Compound, Symmetry, Theory, Real part of the dielectric function at 633 nm, Dielectric loss factor ε″ at 633 nm wavelength
MnNiRuZn, P4mm, DFT (r2SCAN), 0.50, 31
Mn5Rh, Cmmm, DFT (r2SCAN), 5.8, 25
IrRuCaAs2, "I-4m2, tetragonal", DFT (r2SCAN), 3.8, 16
Y2NS, "R-3m, rhombohedral", DFT (r2SCAN), -2.4, 3.5
NiFe, "C2/m, monoclinic", DFT (r2SCAN), -7.6, 25
LaAgIn2, Cmcm, DFT (r2SCAN), -2.6, 14
Ga3AuPt4Ca2, "P-4m2, tetragonal", DFT (r2SCAN), -6.9, 16
Hf4PS5, "C2/m, monoclinic", DFT (r2SCAN), 3.7, 11
Ca2CuAu3Ge4, P-4m2, DFT (r2SCAN), -6.0, 9.4
Zn2Ag4Ca3, "C2/m, monoclinic", DFT (r2SCAN), -12, 12
ZnPd5Mg2Si2, "P4/mbm, tetragonal", DFT (r2SCAN), -6.5, 9.6
Sr2Pd3, Cmce, DFT (r2SCAN), 1.7, 12
Co2MoNb2Ta, "Fmm2, orthorhombic", DFT (r2SCAN), -3.0, 36
Sn13Y5, "Immm, orthorhombic", DFT (r2SCAN), -9.1, 24
Fe6MgGe6, "P6/mmm, hexagonal", DFT (r2SCAN), 3.5, 22
Zn6PtPd, "P4/mmm, tetragonal", DFT (r2SCAN), -12, 8.0
SrMg5Pd2, Immm, DFT (r2SCAN), -15, 7.1
TiW2AlC2, P63/mmc, DFT (r2SCAN), 7.9, 19
Rh3Co, "P-6m2, hexagonal", DFT (r2SCAN), -25, 40
Pt12NbTi3, "P4/mmm, tetragonal", DFT (r2SCAN), 24, 42
Zn3Ca2Ge, "Fmmm, orthorhombic", DFT (r2SCAN), -4.4, 20
Au6ZnAl2, Fmmm, DFT (r2SCAN), -19, 13
V7Cr, I4/mmm, DFT (r2SCAN), 4.8, 24
Au11PdSr, "C2/m, monoclinic", DFT (r2SCAN), -7.9, 13